Simulation summary

r2SCAN predicts that monoclinic Fe-Rh-Ir compound FeRh₂Ir (Cm, No. 8) has a magnetic moment of 0.00 μB per formula unit.